Computed values

[r²SCAN with HSE06's shift] amorphous Se0.59As0.3Te0.11 (remark: a learned potential made the glass): RI at 1550 nm = 3.034
[r²SCAN] Ca5Mo2N7 [P-1]: elastic tensor component C24 = -2.5 GPa, elastic tensor component C25 = 9.4 GPa, elastic tensor component C26 = -9.2 GPa, elastic tensor component C34 = 10.6 GPa, elastic tensor component C35 = 11.5 GPa, elastic tensor component C36 = 3.9 GPa
[PBEsol] Hf3Sn2B4 [P-6m2]: atomic volume = 14.0 Å3/atom
[r²SCAN] SrCu2SiAs [No. 107]: ρ_ab (phonon-limited, 300 K) = 16.40 μΩ·cm, c-axis electron-phonon resistivity at 300 K = 20.21 μΩ·cm, electron-phonon coupling parameter = 0.284, mean free path l_e of conduction electrons at 300 K = 11.60 nm
[r²SCAN] SrIr2Al5 [No. 71]: modulus of rigidity = 44.6 GPa, modulus of elasticity = 109 GPa, Poisson ratio (ν) = 0.22, density ρ = 6.63 g/cc, bulk modulus (K) = 61.6 GPa, A^U = 0.43
[r²SCAN] Y2BiIrO8 [No. 65], 600 K: wavenumber below which modes carry 50% of the heat in a polycrystal with 100 nm grains = 78 cm⁻¹, wavenumber below which modes carry 90% of the heat in a polycrystal with 100 nm grains = 212 cm⁻¹
[r²SCAN+rVV10] TiNi2Al3 [No. 123], with the lattice vectors of CoNi2Al3: average DOS within approximately ±0.2 eV of the Fermi level = 0.423 states/eV per atom
[HSE06] Na3MoO3F3 [No. 146]: calculated smallest valence-to-conduction band gap at the same k-point = 5.750 eV
[HSE06] Li3PuSb2 [No. 164]: calculated direct gap E_g^dir = 0.45 eV
[r²SCAN] Na3LiP2O7 [No. 20]: Bader volume averaged over Na sites = 8.6 Å^3, Bader volume averaged over Li sites = 3.0 Å^3, Bader volume averaged over P sites = 2.8 Å^3, Bader volume averaged over O sites = 16.8 Å^3
[r²SCAN+U] ZrV3O9 [No. 9]: elastic tensor component C46 = 0.7 GPa
[r²SCAN+rVV10] Zn2SnTe4 [P-42m]: root-mean-square displacement of zinc along the c axis at 298 K = 0.131 Å, u_rms of Zn perpendicular to c at 298 K = 0.128 Å, root-mean-square displacement of tin along the c axis at 298 K = 0.103 Å, u_rms of Sn perpendicular to c at 298 K = 0.115 Å, root-mean-square displacement of tellurium along the c axis at 298 K = 0.120 Å, u_rms of Te perpendicular to c at 298 K = 0.114 Å
[r²SCAN] Mo3ON [P-3m1]: density ρ = 8.51 g/cc, signed distance to the hull of all other phases (positive above) = 101 meV atom⁻¹, E_coh = 5.65 eV/atom, DOS at E_F = 0.42 per eV per atom
[r²SCAN with HSE06 band edges] calcite-type scandium borate, Sc_i defect, at the allowed chemical potentials that minimize its formation energy: E_f(q = +3, E_F = E_VBM) = -7.43 eV, E_f(q = +2, E_F = E_VBM) = -3.09 eV, E_f(q = 0, E_F = E_VBM) = 8.00 eV, E_f(q = -1, E_F = E_VBM) = 13.57 eV
[r²SCAN] SrIr2Al2 [No. 129]: resistivity–mean free path product along the worst axis = 44.4 ×10⁻¹⁶ Ω m²
[r²SCAN] Pr2H4S [R-3m]: conduction-band effective mass = 0.52 m_0
[the study of a defect in HSE06 (with r²SCAN+rVV10's lattice and size correction)] ordered Cd0.6Zn0.4Te0.2Se0.8 [No. 44], Mo_Cd defect: depth of the defect donor level from the conduction band edge (HSE06 hybrid functional) = 0.19 eV, deepest defect level from the nearest band edge (HSE06) = 0.19 eV
[SOGGA] Sc8C3O [No. 166], neutral V_Sc defect (next to 2 C and 1 O), 48-atom host supercell: average DOS within approximately ±0.4 eV of the Fermi level = 0.733 states/eV per atom
[SevenNet-l3i5 (machine-learned potential)] BSc3Al3Sb7 [No. 160]: atomic volume = 30.1 Å3/atom
[r²SCAN+rVV10+SOC] Ag2TeI6 [No. 148]: atomic volume = 35.4 Å3/atom
[r²SCAN+rVV10] La6Ag2ON [No. 14]: NN La–N separation = 2.54 Å, NN La–O separation = 2.58 Å, NN La–Ag separation = 3.06 Å
[r²SCAN] MnB [I41/amd]: average DOS within approximately ±0.2 eV of the Fermi level = 0.292 states/eV per atom, spin polarisation in the vicinity of the Fermi level = -3.33 %, Voigt–Reuss–Hill shear modulus = 199.4 GPa, modulus of elasticity (Hill average) = 472.4 GPa, single-crystal elastic constant C11 = 466.9 GPa, single-crystal elastic constant C12 = 144.9 GPa
[r²SCAN] Ac2AsH2I [No. 164]: m* of holes parallel to the (001) plane = 0.35 m_0
[HSE06] RbAg3Br4 [I-42m]: calculated bandgap = 1.96 eV
[HSE06] βII-lithium iron silicate: highest Fe on-site moment magnitude within atom-centered spheres = 3.34 Bohr magnetons
[r²SCAN with spin–orbit coupling] AgPSe3 [No. 12] (remark: The undoped crystal's own electrons and holes change the coefficient by 10 μV/K or more up to 10¹⁹ per cm³ at 900 K, and the second set's often at heavier doping and lower temperature too. Those values hang on the gap, and on giving electrons and holes the same relaxation time. r2SCAN usually makes a gap too narrow. HSE06 gives these bands a gap of 1.53 eV): undoped conductivity σ divided by scattering time τ at 600 K = 0.0011 ×10¹⁸ per Ω m s, undoped conductivity σ divided by scattering time τ at 900 K = 0.046 ×10¹⁸ per Ω m s
[PBEsol] BaPb3 [No. 166]: average DOS within approximately ±0.4 eV of the Fermi level = 0.512 states/eV per atom
[r²SCAN+rVV10 shifted to the HSE06 gap] InAlSe3 [No. 12]: refractive index along the a axis at 589 nm = 2.93, n_b(589 nm) = 3.10, refractive index n for 589 nm light polarised normal to (001) = 3.53
[r²SCAN+rVV10] ordered Ca3SbAs0.5P0.5 [No. 14]: bulk modulus K = 41 GPa
[r²SCAN with HSE06 band edges] NASICON-type SrZr4(PO4)6, Al_Zr defect, 6c position, (x, y, z) = (0, 0, 0.15), growth chemical potentials minimizing the defect's E_form (remark: further charges may be stable): midgap formation energy = 0.21 eV
[r²SCAN+rVV10] Ba3TiS5 [No. 140]: average phonon frequency of the Ba atoms = 83 cm⁻¹, average phonon frequency of the Ti atoms = 306 cm⁻¹, average phonon frequency of the S atoms = 200 cm⁻¹
[HSE06] WRhNi2 [No. 139], (100)-plane biaxial strain: -1.5% (remark: doubtful: the average over energy may be far from the value at the Fermi level itself, and can even change the other way): average DOS within approximately ±0.2 eV of the Fermi level = 0.463 states/eV per atom